First-principles data

| Compound | Symmetry | System | Method | Remark | Result |
|---|---|---|---|---|---|
| trigonal W4Ti2CN5 | P3m1 | neutral vacant W site (site 3 of 4), 48-atom supercell, referenced to the pure elements | r2SCAN+SOC | doubtful: it includes the strain energy of another functional's geometry | formation enthalpy -0.17 eV |
| monoclinic Mo4V2Nb5 | C2/m | - | DFT (r2SCAN) | - | Nb 4d PDOS at E_F (states/eV/Nb atom) 0.73; V 3d PDOS at E_F (states/eV/V atom) 1.10; Mo 4d PDOS at E_F (states/eV/Mo atom) 0.51 |
| monoclinic AcCs4O4 | C2/m | - | r2SCAN+rVV10 | - | number of electrons in occupied 5p states per Cs atom 5.9; occupied Cs 5p band center relative to the valence band maximum -8.31 eV; number of electrons in occupied 6d states per Ac atom 1.3; occupied Ac 6d band center relative to the valence band maximum -1.52 eV; number of electrons in occupied 5f states per Ac atom 0.5; occupied Ac 5f band center relative to the valence band maximum -1.56 eV |
| hexagonal PdBaO3 | P6_3mc | - | DFT (r2SCAN) | - | formation enthalpy -1.65 eV atom⁻¹ |
| TlSe-type In0.5Ga0.5Te | I4/mcm | - | DFT (r2SCAN) | - | formation enthalpy -0.36 eV atom⁻¹ |
| orthorhombic AlTi3Cu3Co | C222 | - | EAM (force field) | - | mean atomic volume 14.6 Å^3/atom |
| cubic Fe7Co | Fm-3m | - | EAM (force field) | - | Voigt–Reuss–Hill shear modulus 28.85 GPa; VRH-averaged elastic modulus E 79.96 GPa; elastic tensor component C11 119.4 GPa; elastic tensor component C12 115.5 GPa; elastic tensor component C44 87.01 GPa; Voigt-Reuss-Hill Poisson ratio ν_VRH 0.386 |
| melt-quenched amorphous Ti0.38Nb0.36Ge0.26O2.18 | - | - | r2SCAN+rVV10 | a learned potential made the glass | material density 4.092 g cm⁻³; Young's modulus (Y) 75.507 GPa; average number of nearest neighbors per cation 5.158; average bond length 1.894 angstrom; formation energy per atom (E_form) -2.709 eV atom⁻¹ |
| trigonal SnTi2O6 | P-31m | - | hybrid DFT (HSE06) | - | calculated electronic band gap 3.50 eV |
| Ca2Pd3Si2 | C2/m | - | DFT (r2SCAN) | - | elastic stiffness constant C44 49.6 GPa; elastic stiffness constant C55 30.4 GPa; elastic stiffness constant C66 31.4 GPa; elastic stiffness constant C15 -8.2 GPa; elastic stiffness constant C25 -9.0 GPa; elastic stiffness constant C35 14.9 GPa |
| BaSrGa2Al2 | P4mm | - | DFT (r2SCAN) | - | elastic stiffness constant C11 81.4 GPa; elastic stiffness constant C12 17.6 GPa; elastic stiffness constant C13 20.8 GPa; elastic stiffness constant C33 38.3 GPa; elastic stiffness constant C44 26.8 GPa; elastic stiffness constant C66 40.6 GPa |
| tetragonal InNi2Ti2 | P4/mbm | - | DFT (r2SCAN) | - | number of electrons in occupied 5p states per In atom 2.7; mean energy of the filled indium 5p states measured from the Fermi level -3.26 eV |